First-principles data

orthorhombic GaNb<sub>5</sub> (space group Cmmm, no. 65) by r2SCAN+SOC → unit cell volume (Z = 2) 209.8 Å³